r2SCAN gives Hf2CuSi (space group P21/m) a width of hyperbolic range of 0.00 eV and a mean interband ε2 from 800 to 2500 nm of 31.

r2SCAN predicts that CaMgGa2Al2 (space group P-3m1) has a volume of 20.0 Å³/atom.